W2Tc3Al [P4/mmm, No. 123]; Ziman's formula (on r2SCAN's electron-phonon coupling, with PBEsol's spin-orbit correction); phonon-limited (1/ρ)(dρ/dT) at T = 300 K 0.378 % per K